Ti2SiGe3 [C222] was studied in PBEsol, where its unit cell volume equals 361.6 Å³ and its number of atoms in the cell equals 24.

KNaTa2O6 [Amm2] was studied in MACE-MPA-0 (machine-learned potential), where its unit cell volume (20 atoms) equals 257.2 Å³.

Within r2SCAN, Mo3Al2 [P4/mbm] is found to have a unit cell volume (Z = 2) of 152.1 Å³.

NbSiCSn [Pmm2] was studied in PET-OMat-S (machine-learned potential), where its unit cell volume (Z = 1) equals 69.17 Å³.

GeSi7C8 [R3m] was studied in PBE, where its unit cell volume (hexagonal axes) equals 513.8 Å³ and its number of formula units Z equals 3.

Within PBEsol, argutite (GeO2) is found to have a unit cell volume of 56.64 Å³ and a number of formula units Z of 2.

Mg2CdZn3O6 [P31m] was studied in PET-OMat-S (machine-learned potential), where its unit cell volume (Z = 1) equals 156.1 Å³ and its volume per atom equals 13.01 Å³.

MnGe2O6 [P4_2/mnm] was studied in r2SCAN+U, where its unit cell volume (18 atoms) equals 167.6 Å³ and its volume per atom equals 9.310 Å³.

MgCdHg4S6 [Cm] was studied in r2SCAN, where its unit cell volume equals 609.7 Å³, its number of atoms in the cell equals 24 and its volume per atom equals 25.40 Å³.

C4H7I2NTe2 [Cc] was studied in HSE06, where its unit cell volume equals 1216 Å³ and its number of atoms in the cell equals 64.

GaAs [P42/mnm] was studied in PBEsol, where its unit cell volume (8 atoms) equals 191.5 Å³ and its volume per atom equals 23.94 Å³.

ReMoO6 [P4/mmm] was studied in PBEsol, where its unit cell volume (8 atoms) equals 107.8 Å³.